Simulation summary

SrKAs (Pnma) by r2SCAN+rVV10 shifted to the HSE06 gap → refractive index na at 589 nm 3.01, b-axis refractive index at 589 nm 2.77, refractive index for 589 nm light polarised parallel to the c-axis 2.77
(001)-oriented triiron nitride surface (C222_1), outermost layer 3 Fe, subsurface N by DFT-r2SCAN → work function Φ 4.63 eV